Calculated properties

r2SCANh predicts that Ca23PtSb8(BO3)8 [P3, trigonal] (remark: the magnetic order is undecided) has a maximum local magnetic moment of 0.22 μ_B and a saturation magnetization of 0.01 T.
r2SCAN+rVV10 predicts that La6AsP2Te3 [C2/m, monoclinic] has a free-carrier plasma energy without interband screening of 3.01 eV, a smallest eigenvalue of the unscreened plasma frequency tensor of 2.49 eV, a lowest plasmon frequency of 1.43 eV, a width of the transparency window above the plasmon of 0.43 eV, a solar energy absorption of an opaque layer of 64 % and a daylight transmittance of a 10 nm film of 63 %.
r2SCAN gives Y3IrPd2 [Cmmm, orthorhombic] a cell volume per atom of 20.9 Å³ per atom.
PBEsol+DMFT gives FeIn2O4 [I4_1/amd, tetragonal] a long-time d-shell moment in the paramagnet (maximum over sites) of 3.846 μ_B and a highest instantaneous on-site magnetic moment of the d electrons of 3.867 μ_B.
r2SCAN gives Na2MnAlS4 [I-4, tetragonal] an effective hole mass parallel to the ab plane of 2.6 m₀ and a hole effective mass along the c axis of 2.2 m₀.
r2SCAN gives ZrPt2Au [I4/mmm, tetragonal] an elastic constant C11 of 284 GPa, an elastic constant C12 of 178 GPa, an elastic constant C13 of 168 GPa, an elastic constant C33 of 320 GPa, an elastic constant C44 of 103 GPa and an elastic constant C66 of 116 GPa.
r2SCAN gives Pd5TlSb [P4/mmm] a N(EF) including spin-orbit coupling of 0.17 per eV per atom.
r2SCAN predicts that Sr2Ga2O5 [Pbca, orthorhombic] (at 600 K) has a median mean free path of heat-carrying phonons of 18 nm, a median speed of heat-carrying phonons of 3.1 km s⁻¹ and a median τ of heat-carrying phonons of 5.8 ps.
Measurements on MnAl (τ, P4/mmm) find an ordered moment of 1.94 μB (for Mn). WC predicts that manganese aluminum (MnAl) [Cmcm, orthorhombic] has an average DOS within approximately ±0.2 eV of the Fermi level of 0.575 states/eV per atom, an average band velocity magnitude at EF of 3.737 10⁵ m/s, a spin polarization near EF of -17.91 % and a largest atomic spin magnetic moment of 2.599 μ_B.
r2SCAN gives Ca3GaAs3 [Pnma, orthorhombic] (at 300 K) a cubic anharmonic force as a percentage of the harmonic force at classical thermal displacements of 19, a 4ph percentage of the scattering rate of heat-carrying modes of 6 and a percentage contribution of tunneling to thermal conductivity of 12.
HSE06 gives Ac2HgO2S2 [P-3m1, trigonal] a calculated min. direct gap of 2.88 eV, a calculated band gap in the presence of spin-orbit coupling of 2.78 eV and a calculated minimum direct band gap with spin-orbit coupling of 2.78 eV.
HSE06 gives a (110)-oriented surface of TiHg [P4/mmm, tetragonal] (12.7 Å film) (remark: doubtful: it includes the strain energy of another functional's geometry) an E_surf of 1.27 J/m².
r2SCAN+rVV10 predicts that C6H16Cl4N4Pt [P2_1/c, monoclinic] has a n(C 2p) per atom summed over filled states of 2.8, a VBM-referenced center of mass of the occupied C 2p partial DOS of -4.60 eV, a n(Cl 3p) per atom summed over filled states of 5.4 and a VBM-referenced center of mass of the occupied Cl 3p partial DOS of -2.04 eV.
r2SCAN+U predicts that Ni2AlO4 [Imma, orthorhombic] has a theoretical density of 5.19 g/cm³.
HSE06 predicts that SrCuSF [P4/nmm] (-2.4% uniaxial strain along [001]) has a strong-absorption onset (α = 10 μm⁻¹) of 3.866 eV, an optical reflectivity at a wavelength of 589 nm of 14.36 %, a refractive index at a wavelength of 589 nm of 2.221, an imaginary part of the refractive index at 589 nm of 0.000, a refractive index at a wavelength of 193 nm of 2.266 and an imaginary part of the refractive index at 193 nm of 1.121.
PBEsol gives a neutral Hg vacancy (site 4 of 5) in CdHg5Te6 [P3m1, trigonal] (36-atom cell) a calculated electronic gap between occupied and empty levels of 0.000 eV.
r2SCAN gives TmPtAs [P6_3/mmc, hexagonal] (remark: 4f levels left out) a calculated bandgap energy of 0.00 eV.
HSE06 gives PbPdIO6 [C2, monoclinic] a calculated bandgap energy of 2.01 eV.
PBEsol predicts that Na3ScCl6 [R-3, rhombohedral] (on the lattice of Na3LuCl6) has a ⟨dNN⟩ of 2.588 angstrom and a mean Sc-site bond distance (CN = 6) of 2.493 angstrom.
r2SCAN gives Zr3GaO [Cmcm] a F_vib(50 K) of 39 meV/atom, a F_vib(100 K) of 37 meV/atom, a F_vib(200 K) of 23 meV/atom, a F_vib(298 K) of -2 meV/atom, a F_vib(600 K) of -118 meV/atom and a F_vib(1000 K) of -331 meV/atom.
r2SCAN gives a (110)-oriented surface of fergusonite neodymium niobate (top layer NdO, then O, from the bulk band edges) (remark: 4f levels left out) a surface electron affinity χ of 1.12 eV.
r2SCAN+U+rVV10 predicts that PbMnCl4 [I4_1/amd, tetragonal] has a Mn spin moment magnitude (with SOC) of 4.31 μ_B.
r2SCAN predicts that Zr3Cu4 [I4/mmm] has a volume-normalized absorption cross section of a small nanosphere in water (400–700 nm) of 13 μm²/μm³ and a volume-normalized absorption cross section of a small nanosphere in water (700–1350 nm) of 4.6 μm²/μm³.
r2SCAN predicts that Mg2FeIrAs2 [P-1, triclinic] has a Fe spin moment magnitude (with SOC) of 2.77 μ_B.
r2SCAN gives Ca3Np2PuN6 [C2/m, monoclinic] a magnetic moment of 0.83 μB per atom.
r2SCAN with HSE06 band edges predicts that F at the S position in Ag2Al2SeS3 [C2, monoclinic] (site 4c at 0.25 0.27 0.7, in the growth that favours it most) has an energy of formation for net charge +1 with the electron chemical potential at the VBM of 0.09 eV and an energy of formation for net charge -1 with the electron chemical potential at the VBM of 4.29 eV.
r2SCAN with HSE06 band edges predicts that a Ti vacancy in MgAl2TiO6 [R3, rhombohedral] (in the growth that favours it most) has a defect formation energy with EF halfway between the VBM and CBM of 5.45 eV.
PET-OMat-S (machine-learned potential) gives Ru2As2TeSe [P-1, triclinic] a cell volume per atom of 19.3 Å³ per atom.
r2SCAN gives Y(CN2)F [P2_1/m, monoclinic] an elastic constant C11 of 261 GPa, an elastic constant C12 of 85.6 GPa, an elastic constant C13 of 74.7 GPa, an elastic constant C22 of 195 GPa, an elastic constant C23 of 64.3 GPa and an elastic constant C33 of 124 GPa.
r2SCAN gives a (010)-oriented surface of Mg4TiN4 [P-1, triclinic] an E_surf of 1.62 J/m².
HSE06 gives Ag8TiS6 [Pmn2_1, orthorhombic] a calculated min. direct gap of 1.70 eV and a calculated band gap in the presence of spin-orbit coupling of 1.66 eV.
r2SCAN+D4 gives In2GaSe2S [P3m1, trigonal] a CBM effective mass of 0.14 m₀.